PtGe on 4H-SiC(0001) / r²SCAN with HSE06 band edges (remark: this method failed its lab check) / electron barrier 1.70 eV / hole barrier 1.44 eV
HfGe contact to Si(110) / r²SCAN with HSE06 band edges / electron barrier 0.31 eV / hole barrier 0.81 eV
Ge_Si at the Al(001)/Si(001) interface, 1.69×10¹⁴ per cm² / HSE06 (remark: an idealized interface; the same calculation in r2SCAN failed its lab check) / electron barrier 0.85 eV / hole barrier 0.30 eV
Cmcm SrSn(111) on Fm-3m SrS(100) / r²SCAN+rVV10 with HSE06 band edges (remark: this method failed a lab check: a barrier's change between two metals on one substrate) / electron barrier 0.707 eV / hole barrier 2.71 eV
film of cubic La(111) on cubic Li2S(110) / r²SCAN+rVV10 with HSE06 band edges (remark: this method failed a lab check: a barrier's change between two metals on one substrate) / electron barrier 0.64 eV / hole barrier 3.69 eV
Cu(001) on TiO2-ended SrTiO3(001) (cubic perovskite structure) / r²SCAN+rVV10 with HSE06 band edges / electron barrier 0.24 eV
YIr contact to GaAs(100) / r²SCAN with HSE06 band edges (remark: this method failed its lab check) / electron barrier 0.38 eV / hole barrier 0.85 eV
ScPd3 contact to diamond(100) / r²SCAN with HSE06 band edges (remark: this method failed its lab check) / electron barrier 4.36 eV / hole barrier 0.94 eV
Pm-3m BaNbO3(110) on I-42d CuAlSe2(101) / r²SCAN+rVV10 with HSE06 band edges (remark: this method failed a lab check: a barrier's change between two metals on one substrate) / electron barrier 0.839 eV / hole barrier 1.47 eV
film of hexagonal Sr(10-10) on cubic InP(110), coincidence cell 4 / r²SCAN+rVV10 with HSE06 band edges (remark: this method failed a lab check: a barrier's change between two metals on one substrate) / electron barrier 0.0704 eV / hole barrier 1.31 eV
film of cubic Laves phase YNi2(100) on cubic C(100), coincidence cell 2 / r²SCAN+rVV10 with HSE06 band edges (remark: this method failed a lab check: a barrier's change between two metals on one substrate) / electron barrier 4.00 eV / hole barrier 1.30 eV
Sb substituting for Si at the CoSi2(110)/Si(110) interface, 1.59×10¹⁴ per cm² / HSE06 (remark: an idealized interface; the same calculation in r2SCAN failed its lab check) / electron barrier 0.29 eV / hole barrier 0.86 eV
Ti3Cu4 contact to c-BN(110) / r²SCAN with HSE06 band edges (remark: this method failed its lab check) / electron barrier 3.16 eV / hole barrier 2.62 eV
film of cubic ThN(110) on orthorhombic Bi2TeO5(100) / r²SCAN+rVV10 with HSE06 band edges (remark: this method failed a lab check: a barrier's change between two metals on one substrate) / electron barrier 0.68 eV / hole barrier 2.41 eV
TiGe2 contact to ZnTe(001) / r²SCAN with HSE06 band edges (remark: this method failed a lab check: a barrier's change between two contacts on one III–V crystal; this method failed a lab check: a barrier's change between two nitrides or other such compounds on Si or Ge) / electron barrier 1.21 eV / hole barrier 0.753 eV
film of hexagonal Pt2Si3(10-10) on orthorhombic Sb2Se3(100) / r²SCAN+rVV10 with HSE06 band edges (remark: this method failed a lab check: a barrier's change between two metals on one substrate) / electron barrier 0.43 eV / hole barrier 0.91 eV
film of cubic LaRh2(110) on orthorhombic InBr(110) / r²SCAN+rVV10 with HSE06 band edges (remark: this method failed a lab check: a barrier's change between two metals on one substrate) / electron barrier 0.903 eV / hole barrier 0.403 eV
film of hexagonal Ti(10-11) on tetragonal CdSiAs2(110) / r²SCAN+rVV10 with HSE06 band edges (remark: this method failed a lab check: a barrier's change between two metals on one substrate) / electron barrier 0.82 eV / hole barrier 0.64 eV
amorphous Sc0.6Zr0.4O1.7 on Si / r²SCAN with hybrid band edges (remark: a learned potential made the glass; this method failed its lab check) / electron barrier 1.324 eV / hole barrier 3.195 eV
Zr3Ir contact to GaAs(100) / r²SCAN with HSE06 band edges (remark: this method failed its lab check) / electron barrier 0.26 eV / hole barrier 0.97 eV
Y contact to Ge(100) / r²SCAN with HSE06 band edges / electron barrier 0.199 eV / hole barrier 0.453 eV
film of orthorhombic perovskite SrNbO3(100) on rhombohedral RbLaSe2(10-14) / r²SCAN+rVV10 with HSE06 band edges (remark: this method failed a lab check: a barrier's change between two metals on one substrate) / electron barrier 0.349 eV / hole barrier 2.52 eV
film of C49 ZrSi2(021) on orthorhombic ThS2(001) / r²SCAN+rVV10 with HSE06 band edges (remark: this method failed a lab check: a barrier's change between two metals on one substrate) / electron barrier 0.06 eV / hole barrier 1.58 eV
R-3m PtCoO2(11-20) on P-4m2 HgCdTe2(001) [zincblende (100)] / r²SCAN+rVV10 with HSE06 band edges (remark: this method failed a lab check: a barrier's change between two metals on one substrate) / electron barrier -0.15 eV / hole barrier 0.58 eV